Simulation summary

We ran r2SCAN on LuPdSn (No. 216) and found that its total spin moment is 0.00 μB/formula unit.
When KMn$_2$P$_2$ (No. 62) is calculated with r2SCAN, the magnetic moment is 0.00 μB/formula unit.
When KLiMn$_2$As$_2$ (No. 129) is calculated with r2SCAN, the total spin moment is 0.00 μB per formula unit.
We ran PBE+U on CaYCo$_4$O$_7$ (No. 5) and found that its magnetic moment is 0.00 μB per formula unit.
When Ba$_4$SrRh$_2$Pd$_2$Ge$_4$H$_5$F (No. 44) is calculated with r2SCAN, the net magnetic moment is 0.00 μB/formula unit.
When GeI2 (P63/m) is calculated with r2SCAN+rVV10, the magnetic moment is 0.00 μB per formula unit.
When Nb$_5$GaSn$_2$ (No. 140) is calculated with r2SCAN+rVV10, the total magnetic moment is 0.00 μB per formula unit.
We ran optPBE-vdW on MnSn$_4$ (No. 69) and found that its net moment is 0.00 μB/formula unit.
When L10 iron platinum is calculated with MS-PBEl, the magnetic moment is 3.44 μB/formula unit.
When vanadium tribromide (VBr$_3$) (No. 12) is calculated with LDA, the total magnetic moment is 2.0 μB per formula unit.
When Co$_2$Ni$_2$Ga$_3$Hg (No. 69) is calculated with r2SCAN+rVV10 (remark: another spin order may be lower), the total magnetic moment per formula unit is 2.48 μB.
We ran PBEsol on MnMoCo6Ga4 (I4/mmm) (remark: another spin order may be lower) and found that its total magnetic moment is 7.50 μB per formula unit.